{"compound": "Li2B2Se5", "space_group": "C2/c", "method": "r²SCAN", "average partial charge on lithium by Bader partitioning [e]": 0.89, "average partial charge on boron by Bader partitioning [e]": 0.85, "average partial charge on selenium by Bader partitioning [e]": -0.70}
{"compound": "CaReO3", "space_group": "Imm2", "method": "r²SCAN", "formation energy relative to the convex hull [meV atom⁻¹]": 84, "cohesive energy [eV atom⁻¹]": 5.90, "density [g/cc]": 5.79, "formation energy per atom including spin-orbit coupling [eV atom⁻¹]": -2.260}
{"compound": "orthorhombic K2Hf2O5", "space_group": "Pnna", "method": "r²SCAN", "atomization energy per atom with SOC [eV atom⁻¹]": 6.22}
{"compound": "(11-20)-oriented trigonal HfZrSbAs surface", "space_group": "P-3m1", "system": "7.7 Å slab", "method": "PET-MAD-S 1.6 (machine-learned potential)", "γ_surf [J/m^2]": 1.45}
{"compound": "wolframite InTaO4", "space_group": "P2/c", "system": "Co substituting for Ta, 1 in 4", "method": "HSE", "a-axis lattice constant [Å]": 4.790, "unit-cell parameter b [Å]": 5.748, "c [Å]": 5.140, "doped-site bond distance d_avg, averaged over the 6 nearest neighbours [Å]": 1.879, "change in average atomic volume [%]": -2.290}
{"compound": "YOF(0001) (R-3m)/ZnS(111)A (F-43m) stack", "method": "r2SCAN+rVV10", "work of separation [J/m^2]": 0.70, "d_min (film–substrate) [Å]": 2.16, "interface dipole potential [eV]": -0.34}
{"compound": "Fr2BiCuCl6", "space_group": "Fm-3m", "method": "r2SCAN+SOC", "r2SCAN+SOC band gap [eV]": 0.82}
{"compound": "tetragonal AgInGeTe4", "space_group": "I-4", "method": "r2SCAN+SOC", "remark": "The undoped crystal's own electrons and holes change the coefficient by 10 μV/K or more up to 10¹⁸ per cm³ at 900 K, and the second set's often at heavier doping and lower temperature too. Those values hang on the gap, and on giving electrons and holes the same relaxation time. r2SCAN usually makes a gap too narrow. HSE06 gives these bands a gap of 1.10 eV", "600 K thermoelectric power (TEP) without doping [uV/K]": 74, "900 K thermoelectric power (TEP) without doping [uV/K]": 81}